Computed values

Q: What does r2SCAN+rVV10 with HSE06 band edges give for antisite tellurium on the selenium sublattice in Cd₂TeSe [P4̄m2] (in the growth that favours it most)?
A: The defect formation energy at mid-gap is -0.01 eV.

Task: estimate the HSE06 result for Ba₅Y₈Mn₄O₂₁ [I4/m].
Answer: calculated bandgap 3.32 eV

Task: estimate the r2SCAN result for Ca₃Si₂O₆(OH)₂·2H₂O [Cc].
Answer: Frohlich constant for electrons 2.61, polaron binding energy for electrons 184 meV, electron polaron mass 0.81 m_0, valence-band Fröhlich constant 8.10 and effective LO phonon energy ħω_LO 68 meV

Q: What does r2SCAN give for Dy₂Nb₃Si₄ [P2₁/c]?
A: The ρ is 7.36 g/cm3, the formation energy with respect to competing phases is -76 meV atom⁻¹ and the density of states at the Fermi energy is 0.46 per eV per atom.

Q: What does r2SCAN+rVV10 give for CuNb₂Se₄ [P3m1]?
A: The calculated E_g (monolayer) is 0.00 eV.

Q: What does r2SCAN give for ScPd₆Cu [Fm3̄m]?
A: The occupation n_3d per Sc atom is 1.7, the occupied Sc 3d band centre relative to E_F is -3.09 eV, the occupation n_4d per Pd atom is 9.4, the occupied Pd 4d band centre relative to E_F is -2.72 eV, the occupation n_3d per Cu atom is 9.7 and the occupied Cu 3d band centre relative to E_F is -2.18 eV.

Task: estimate the r2SCAN+U result for Ca₂BiMnO₆ [Cmc2₁].
Answer: electron effective mass 13.00 m_0

Q: What does r2SCAN on a learned potential's paths give for Zn migration by the interstitial mechanism in Zn2TiON2 [Cmc21] (charge: 2, path: the easiest)?
A: The migration barrier is 0.18 eV.

Q: What does r2SCAN give for Ba₃PbCl₄F₄ [P4mm]?
A: The average Bader charge of Ba is 1.67 e, the average Bader charge of Pb is 1.53 e, the average Bader charge of Cl is -0.79 e and the average Bader charge of F is -0.84 e.

Q: What does r2SCAN give for Rb₂KTlF₆ [C2/m]?
A: The m* of holes at 6° from the normal to (100) is 4.9 m_0, the effective mass of holes in the b direction is 6.8 m_0 and the m* of holes at 6° from the c-axis is 7.8 m_0.

Task: estimate the r2SCAN+rVV10 shifted to the HSE06 gap result for C₁₂H₁₇Cl₂N₂O₃Re [P1].
Answer: calculated absorption onset relative to the band gap 0.06 eV, absorption threshold for vertical transitions at α = 10 μm⁻¹ 5.12 eV, coefficient of direct absorption for 589 nm light 0.00 per μm and ideal solar cell efficiency η (thickness L = 0.5 μm, direct absorption) 3.6 %

Task: estimate the r2SCAN result for LiNdTi₂O₆ [Pmc2₁].
Answer: absolute value of eQV_zz/h at the titanium nucleus 16.0 MHz and highest pure quadrupole resonance frequency of titanium 3.38 MHz

Task: estimate the r2SCAN result for Cu3VSe4 [P-43m].
Answer: hydrostatic pressure coefficient of the energy gap 8.0 meV/GPa, calculated V(dE_g/dV) -0.32 eV, calculated rate of change of the minimum vertical gap with the natural logarithm of volume -0.82 eV and bulk modulus (K) 39.6 GPa

Task: estimate the r2SCAN result for YPt₃Ga₄ [P4/mmm].
Answer: ω_p 5.99 eV, rms band velocity at the Fermi level 7.39 ×10⁵ m/s, resistivity–mean free path product (ρλ) 10.9 ×10⁻¹⁶ Ω m², lowest plasma frequency ω_p 5.07 eV, highest plasma frequency ω_p in any direction 6.41 eV and product of resistivity and electron mean free path along the most favourable axis 9.59 ×10⁻¹⁶ Ω m²

Q: What does r2SCAN+rVV10 give for K₃VS₄ (tripotassium tetrathiovanadate) [Pnma]?
A: The occupation n_3p per K atom is 6.0, the barycentre of the filled part of the K 3p band referenced to the valence band edge E_v is -12.90 eV, the occupation n_3d per V atom is 3.7, the barycentre of the filled part of the V 3d band referenced to the valence band edge E_v is -2.20 eV, the occupation n_3p per S atom is 4.8 and the barycentre of the filled part of the S 3p band referenced to the valence band edge E_v is -1.62 eV.

Q: What does SG4 give for ScAuAl [P-62c] (+0.8% biaxial strain in the (10-10) plane)?
A: The near-Fermi-level density of states (DOS, window half-width ≈ 0.4 eV) is 0.465 states/eV per atom and the mean in-plane normal stress in the tension-positive convention is 1.439 GPa.